Computed values

## Ir7Al [Fm-3m]
r²SCAN results
shear modulus G: 201 GPa
elastic modulus (E): 505 GPa

## Na3FeRh2O6 [C2/m]
r2SCAN+U results
m*_DOS (electrons): 22 m_0
effective DOS Nc (T = 300 K): 2.7e+21 cm⁻³
splitting between the lowest CB and the next like-spin CB: 0.00 eV
effective mass of holes: 7.4 m_0
mdh*: 9.8 m_0
valence-band effective DOS at 300 K: 7.6e+20 cm⁻³

## cubic BaSrZnGa [F-43m]
r²SCAN results
Ba 5p electron count per atom (filled states): 6.0
barycentre of the filled part of the Ba 5p band referenced to the Fermi energy: -13.67 eV
Zn 3d electron count per atom (filled states): 10
barycentre of the filled part of the Zn 3d band referenced to the Fermi energy: -7.22 eV
Ga 4s electron count per atom (filled states): 1.7
barycentre of the filled part of the Ga 4s band referenced to the Fermi energy: -5.52 eV

## orthorhombic ordered Ba0.5Ca0.5Au5 [Pmmm]
r²SCAN results
average interband dielectric loss factor ε″ over the 800–2500 nm band: 20

## tetragonal Sc5HfRh4 [P4/mmm]
r²SCAN results
NN Sc–Rh separation: 2.78 Å
NN Sc–Hf separation: 3.18 Å

## tetragonal PrPaO4 [I4_1/amd]
HSE06 results
remark: 4f levels left out
calculated direct band gap: 4.58 eV

## Ag4CdSi2S7 [Cc]
r²SCAN results
single-crystal elastic constant C44: 14.2 GPa
single-crystal elastic constant C55: 19.0 GPa
single-crystal elastic constant C66: 13.6 GPa
single-crystal elastic constant C15: 5.3 GPa
single-crystal elastic constant C25: -2.5 GPa
single-crystal elastic constant C35: 6.9 GPa

## orthorhombic Ca2HfS4 [Pbam]
r²SCAN results
VB1–VB2 splitting: 0.21 eV

## Cs3VO3S [P21/m]
r2SCAN+rVV10 results
vanadium electric field gradient (Vzz): 4.40 ×10²¹ V/m²
electric field gradient asymmetry η at the vanadium nucleus: 0.12
unsigned quadrupole coupling constant (QCC) of V: 5.53 MHz
highest NQR transition frequency for V: 1.18 MHz
sulfur electric field gradient (Vzz): 3.71 ×10²¹ V/m²
electric field gradient asymmetry η at the sulfur nucleus: 0.05

## pyrite-type SiP2(110) surface, top layer P, then Si (out of Si2P2) and P
r²SCAN results
work function Φ: 5.2 eV

## GaSb(110) with a ZrC overlayer
r2SCAN with HSE06 band edges results
remark: this method failed a lab check: a barrier's change between two contacts on one III–V crystal; this method failed a lab check: a barrier's change between two nitrides or other such compounds on Si or Ge
Schottky barrier to the conduction band: 0.331 eV
Schottky barrier to the valence band: 0.207 eV

## monoclinic C4H16Cl4FeN2 [P2_1/c], at 2 GPa
r2SCAN+rVV10 results
largest atomic spin magnetic moment: 3.463 μB

## monoclinic CuAgAsO3 [Pc]
GW (G₀W₀@r2SCAN) results
calculated E_gap: 1.8 eV

## C15H24Cl2FeN24O8 [R3]
r2SCAN+rVV10 results
single-crystal elastic constant C11: 22.3 GPa
single-crystal elastic constant C12: 13.5 GPa
single-crystal elastic constant C13: 13.2 GPa
single-crystal elastic constant C33: 16.4 GPa
single-crystal elastic constant C44: 5.5 GPa
single-crystal elastic constant C14: -1.9 GPa

## orthorhombic Mg2Pt2In [Immm]
r²SCAN results
unsigned quadrupole coupling constant (QCC) of In: 556 MHz
highest NQR transition frequency for In: 90.3 MHz

## tetragonal LaTi2N3 [I4/mmm]
r²SCAN results
total magnetic moment per atom: 0.0 μB per atom

## Pm-3m YMg(110) on C2/m As2Te3(201)
r2SCAN+rVV10 results
shortest interatomic distance across the interface: 2.66 Å
interface dipole barrier: -0.70 eV

## C3H9In [P42/n], at 1.5 GPa
HSE06+D3(BJ) results
calculated lowest direct band-gap energy E_dir: 5.218 eV

## orthorhombic Pd8Bi2Sb [Immm]
r²SCAN results
intensity reflection coefficient at 450 nm: 53 %
intensity reflection coefficient at 550 nm: 57 %
intensity reflection coefficient at 633 nm: 61 %
intensity reflection coefficient at 650 nm: 61 %

## orthorhombic CuHg2AlTe4 [Pmn2_1], electrons as charge carriers
r2SCAN+SOC results
remark: The undoped crystal's own electrons and holes change the coefficient by 10 μV/K or more up to 10¹⁸ per cm³ at 900 K, and the second set's often at heavier doping and lower temperature too. Those values hang on the gap, and on giving electrons and holes the same relaxation time. r2SCAN usually makes a gap too narrow. HSE06 gives these bands a gap of 0.80 eV
thermopower at 300 K for a doping level of 1e+19 cm⁻³: -49 μV/K
thermopower at 300 K for a doping level of 1e+20 cm⁻³: -62 μV/K

## cubic ScF3, p-type carriers
HSE06+SOC results
thermopower at 600 K for a doping level of 1e+18 cm⁻³: 878 μV/K
thermopower at 600 K for a doping level of 1e+19 cm⁻³: 680 μV/K
thermopower at 600 K for a doping level of 1e+20 cm⁻³: 482 μV/K
thermopower at 600 K for a doping level of 1e+21 cm⁻³: 283 μV/K

## monoclinic GaPSe4 [C2/c]
r2SCAN+rVV10 results
energy above the convex hull: 36 meV atom⁻¹
cohesion energy: 3.21 eV per atom
ρ: 4.14 g/cc

## orthorhombic Sm(OH)2Cl [Pnma]
r²SCAN results
Sm RMS displacement per axis at 0 K: 0.034 Å
O RMS displacement per axis at 0 K: 0.059 Å
H RMS displacement per axis at 0 K: 0.140 Å
Cl RMS displacement per axis at 0 K: 0.059 Å

## tetragonal Cu2ZnSnS4 [I-42m]
r²SCAN results
Cu-projected ⟨ωph⟩: 114 cm⁻¹
Zn-projected ⟨ωph⟩: 143 cm⁻¹
Sn-projected ⟨ωph⟩: 141 cm⁻¹
S-projected ⟨ωph⟩: 267 cm⁻¹

## hexagonal BaMgPH [P6_3mc]
HSE06 results
calculated lowest direct band-gap energy E_dir: 2.359 eV

## monoclinic K3EuV2O8 [P2_1/m]
r²SCAN results
single-crystal elastic constant C46: 0.0 GPa

## monoclinic ScHf5N5 [C2/m]
r²SCAN results
volume per atom: 13 Å^3/atom

## non-crystalline Hf0.55Al0.21La0.18Lu0.06O1.775
r²SCAN results
remark: a learned potential made the glass
static k value: 16.306

## tetragonal Sr5B4TeO14 [P4/mnc]
r²SCAN results
shear modulus G: 42 GPa
elastic modulus (E): 109 GPa

## hexagonal K2Mo3As3 [P-6m2]
r2SCAN+rVV10 results
average Bader volume of K: 23.0 Å3
average Bader volume of Mo: 15.3 Å3
average Bader volume of As: 34.3 Å3

## orthorhombic CsTi15AlSn4Bi4 [Amm2]
r2SCAN+rVV10 results
volume per atom: 22 Å^3/atom

## orthorhombic VS [Pnma]
r²SCAN results
N(E) within ~0.4 eV of EF: 0.828 states/eV per atom